DFT results

- tetragonal Hf3Pd4In intermetallic (#123): DFT (r2SCAN) average Hf Bader charge 1.68 e, average Pd Bader charge -1.32 e, average In Bader charge 0.25 e
- orthorhombic strontium yttrium copper telluride SrYCuTe3 (#62): r2SCAN+rVV10 average Sr Bader charge 1.49 e, average Y Bader charge 1.85 e, average Cu Bader charge 0.14 e, average Te Bader charge -1.16 e
- orthorhombic YbCoO3: r2SCAN+U average Yb Bader charge 2.18 e, average Co Bader charge 1.52 e, average O Bader charge -1.23 e
- tetragonal ZrRh2Au intermetallic (#123): DFT (r2SCAN) average Zr Bader charge 1.80 e, average Rh Bader charge -0.53 e, average Au Bader charge -0.74 e
- orthorhombic scandium nickel arsenide ScNiAs (#62): DFT (r2SCAN) average Sc Bader charge 1.55 e, average Ni Bader charge -0.28 e, average As Bader charge -1.27 e
- orthorhombic ordered W0.1875Mo0.8125 (#38): DFT (r2SCAN) average W Bader charge -0.14 e, average Mo Bader charge 0.03 e
- C20H20N6O8Zn (P-1): r2SCAN+rVV10 average Zn Bader charge 1.40 e, average C Bader charge 0.51 e, average O Bader charge -1.27 e, average N Bader charge -1.30 e, average H Bader charge 0.32 e
- SrMgZnIn2 (I-4m2): DFT (r2SCAN) average Sr Bader charge 1.37 e, average Mg Bader charge 1.40 e, average Zn Bader charge -0.38 e, average In Bader charge -1.20 e
- monoclinic titanium tin fluoride TiSnF6 (#13): r2SCAN+rVV10 average Ti Bader charge 2.54 e, average Sn Bader charge 1.69 e, average F Bader charge -0.71 e
- triclinic C20H20Cu5N6O14 (#2): r2SCAN+rVV10 average Cu Bader charge 1.21 e, average C Bader charge 0.42 e, average O Bader charge -1.22 e, average N Bader charge -0.56 e, average H Bader charge 0.29 e
- orthorhombic Pb3TeO4I2 (#38): DFT (r2SCAN) average Pb Bader charge 1.33 e, average Te Bader charge 2.25 e, average I Bader charge -0.63 e, average O Bader charge -1.24 e
- Ni3Pt2Cu (C2/m): DFT (r2SCAN) average Ni Bader charge 0.24 e, average Pt Bader charge -0.52 e, average Cu Bader charge 0.33 e
- trigonal barium palladium bismuth antimonide Ba3Pd4Bi2Sb2 (#164): r2SCAN+rVV10 average Ba Bader charge 1.29 e, average Pd Bader charge -0.62 e, average Bi Bader charge -0.03 e, average Sb Bader charge -0.67 e
- C8H20F6N4O6PRh2 (P-1): r2SCAN+rVV10 average N Bader charge -1.25 e, average H Bader charge 0.26 e, average Rh Bader charge 1.17 e, average C Bader charge 0.70 e, average P Bader charge 4.00 e, average O Bader charge -1.18 e
- orthorhombic lithium strontium protactinium sulfide LiSr2PaS5 (#36): r2SCAN+rVV10 average Li Bader charge 0.88 e, average Sr Bader charge 1.54 e, average Pa Bader charge 2.31 e, average S Bader charge -1.26 e
- hexagonal FeAm4OS6 (#186): DFT (r2SCAN) average Fe Bader charge 1.17 e, average Am Bader charge 1.77 e, average O Bader charge -1.30 e, average S Bader charge -1.16 e
- orthorhombic Ca4Ga3Sn intermetallic (#25): DFT (r2SCAN) average Ca Bader charge 1.36 e, average Ga Bader charge -1.30 e, average Sn Bader charge -1.53 e
- orthorhombic La8MgAl2 intermetallic (#71): DFT (r2SCAN) average La Bader charge 0.48 e, average Mg Bader charge -0.62 e, average Al Bader charge -1.59 e
- monoclinic Sr3Zn4Sn2 intermetallic (#12): DFT (r2SCAN) average Sr Bader charge 1.38 e, average Zn Bader charge -0.43 e, average Sn Bader charge -1.20 e
- monoclinic Mo2Ni3Pt4 intermetallic (#12): DFT (r2SCAN) average Mo Bader charge 1.12 e, average Ni Bader charge 0.08 e, average Pt Bader charge -0.62 e
- perovskite cesium calcium fluoride: DFT (r2SCAN) average Cs Bader charge 0.90 e, average Ca Bader charge 1.67 e, average F Bader charge -0.86 e
- TiIrPdAl (I-4m2): DFT (r2SCAN) average Ti Bader charge 1.53 e, average Ir Bader charge -2.27 e, average Pd Bader charge -1.09 e, average Al Bader charge 1.83 e
- tetragonal Sr2Ag3AuIn4 intermetallic (#115): DFT (r2SCAN) average Sr Bader charge 1.43 e, average Ag Bader charge -0.68 e, average Au Bader charge -1.02 e, average In Bader charge 0.05 e
- tetragonal RbK4CuO2Se (#123): r2SCAN+rVV10 average Rb Bader charge 0.78 e, average K Bader charge 0.79 e, average Cu Bader charge 0.28 e, average O Bader charge -1.34 e, average Se Bader charge -1.53 e